Simulation summary

crystal & space group & case & functional & remark & result & experiment \\
\hline
Nb$_4$AlSnC$_2$ & P$\bar{6}$m2 & - & r2SCAN meta-GGA & - & N(E$_F$) with SOC 0.44 per eV per atom & - \\
Hf$_2$TaMn$_3$ & Pbcm & - & r2SCAN+rVV10 & - & V/N 16.5 Å³/atom & - \\
KNaLiSb & R3m & - & PET-OMat-S (machine-learned potential) & - & Hill-averaged shear modulus G$_H$ 9.19 GPa; modulus of elasticity (Hill average) 22.29 GPa; second-order elastic constant C$_{11}$ 40.25 GPa; second-order elastic constant C$_{12}$ 8.34 GPa; second-order elastic constant C$_{13}$ 3.10 GPa; second-order elastic constant C$_{33}$ 17.74 GPa & - \\
MgZnGeSeS$_3$ & P1 & - & DFT (PBEsol) & - & average high-frequency dielectric constant 6.232; static refractive index n(0) averaged over directions 2.496 & - \\
Na$_2$AgAcCl$_6$ & R3 & - & r2SCAN+rVV10 shifted to the HSE06 gap & - & photon energy at which the direct absorption coefficient reaches 1 μm⁻¹ 5.75 eV; theoretical absorption threshold measured from the band-gap energy 0.60 eV; photon energy at which the direct absorption coefficient reaches 10 μm⁻¹ 6.27 eV; linear absorption coefficient (direct transitions, 589 nm) 0.00 per μm; ideal solar cell efficiency η (thickness L = 0.5 μm, direct absorption) 0.0 % & - \\
Rh2O3(II)-type iron sesquioxide & - & - & r2SCAN+U & - & ΔE$_f$ -1.65 eV/atom & Fe2O3 (hematite, R-3c): formation enthalpy = -196.5 kcal/mol (298 K) \\
(010) Mg$_2$TaN$_3$ surface & C2/m & film thickness 13.9 Å & DFT-LDA & - & surface ionization energy 4.63 eV & - \\
Li$_2$MnN$_2$ & P$\bar{3}$m1 & - & r2SCAN meta-GGA & - & magnetic moment 0.00 μB per atom & - \\
YZr$_2$B$_6$ & P6/mmm & - & r2SCAN meta-GGA & - & average interband dielectric loss factor ε″ over the 800–2500 nm band 8.3 & - \\
HfAu$_6$In & C2/m & - & r2SCAN meta-GGA & - & V/N 18.2 Å³/atom & - \\
TaW3Mo & Fmm2 & - & PBEsol+DMFT & - & largest long-lived d-shell local moment in the paramagnetic state 0.061 μ_B; maximum instantaneous local moment of a d shell 1.732 μ_B; effective mass enhancement 1.020 & - \\
Pr$_2$H$_2$Br$_3$Cl & P3m1 & - & r2SCAN+rVV10 shifted to the HSE06 gap & - & ordinary refractive index at 589 nm 2.15; refractive index n$_c$ at 589 nm 2.02 & - \\
MnVP$_2$O$_7$ & C2 & - & r2SCAN+U & - & average Mn vibrational frequency ω$_{av}$ 172 1/cm; average V vibrational frequency ω$_{av}$ 248 1/cm; average P vibrational frequency ω$_{av}$ 645 1/cm; average O vibrational frequency ω$_{av}$ 519 1/cm & - \\
film of ScB$_2$(10$\bar{1}$1) [P6/mmm] on Hf$_2$N$_2$S(0001) [P$\bar{3}$m1] & - & - & r2SCAN+rVV10 with HSE06 band edges & this method failed a lab check: a barrier's change between two metals on one substrate & n-type Schottky barrier height -0.0686 eV; p-type Schottky barrier height 1.82 eV & - \\
BaSbH & P1 & +3% biaxial strain in the (010) plane & HSE06 hybrid DFT & - & theoretical E$_{gap}$ 0.90 eV & - \\
Li2CaTa2O7 & I4/mmm & - & r2SCAN meta-GGA & - & rigidity modulus 85.8 GPa; Young's modulus E 209 GPa; ν 0.22; crystal density 6.27 g/cm^3; K 100 GPa; A$_U$ 1.4 & - \\
MgTiN$_2$ & R$\bar{3}$m & vacancy on the N sublattice (V$_{\mathrm{N}}$) & r2SCAN with HSE06 band edges & further charges may be stable; By its imaginary polar vibration the perfect crystal would distort at 0 K, and these numbers are for the undistorted form & zero-phonon line for hole capture in charge state +2 0.80 eV; Franck–Condon relaxation energy on hole trapping by the +2 charge state 0.46 eV; mean energy of the phonons coupled to hole capture by a centre of charge +2 60 meV; lower-bound estimate of the Huang–Rhys parameter S for hole trapping in charge state +2 7.8; crossing-point barrier for nonradiative multiphonon hole capture by the center in charge state +2 0.06 eV & - \\
Rb$_3$KVCl$_6$ & R$\bar{3}$c & - & r2SCAN+U+rVV10 & - & energy above the hull (EAH) 0.0 meV per atom; crystal density 2.89 g/cm^3 & - \\
ordered In$_{0.8}$Ga$_{0.2}$P & I$\bar{4}$ & - & N12-SX & - & theoretical E$_{gap}$ 1.80 eV & In0.8Ga0.2P (alloy, F-43m): band gap = 1.54 eV (single crystal, 300 K, direct, absorption) \\
glassy Si$_{0.29}$C$_{0.591}$N$_{0.118}$:H (7 at.% H, 2.098 g/cc) & - & - & r2SCAN+rVV10 & a learned potential made the glass; this method failed its lab check; its conductivities tend to be low & k$_{AF}$ (T = 100 K) 0.391 W m-1 K-1; k$_{AF}$ (T = 150 K) 0.598 W m-1 K-1; k$_{AF}$ (T = 200 K) 0.750 W m-1 K-1; k$_{AF}$ (T = 250 K) 0.858 W m-1 K-1; k$_{AF}$ (T = 400 K) 1.04 W m-1 K-1; k$_{AF}$ (T = 500 K) 1.10 W m-1 K-1 & - \\
CH$_7$In$_3$O & P$\bar{1}$ & - & DFT-LDA & doubtful: it includes the strain energy of another functional's geometry & ΔE$_f$ 0.19 eV/atom & - \\
(10$\bar{1}$2) Sc$_2$MgO surface & P6$_3$/mmc & - & r2SCAN+rVV10 & - & surface energy 1.25 J/m2 & - \\
Ta$_2$NbSnS$_8$ & Pmm2 & using the Ta$_2$NbVS$_8$ cell parameters & r2SCAN+D3(BJ) & - & softest optical mode frequency at q = 0 (negative if unstable) 27.34 1/cm & - \\
Ca$_5$PdPt$_2$ & I4/mcm & - & r2SCAN meta-GGA & - & ρλ along the worst axis 42.4 ×10⁻¹⁶ Ω m² & - \\